First-principles data

| formula | space group | theory | remark | result |
|---|---|---|---|---|
| YAgTe2 | C2/m, No. 12 | PBEsol | doubtful: it relaxed to a cell whose proportions differ from the given one's by over 8% | unit cell volume (Z = 2) 218.3 Å³ |
| Ba3PdIn3Sn2 | P-62m, No. 189 | r2SCAN | - | cell volume V (9 atoms) 281.4 Å³; volume per atom 31.27 Å³ |